1. ZrGa2 [I4/mmm, no. 139]: r2SCAN volume of the unit cell 215.4 Å³, number of formula units Z 4, volume per atom 17.95 Å³
2. Hf2PdS6 [P-1]: r2SCAN+D3(BJ) conventional cell volume 184.7 Å³, number of formula units Z 1, volume per atom 20.52 Å³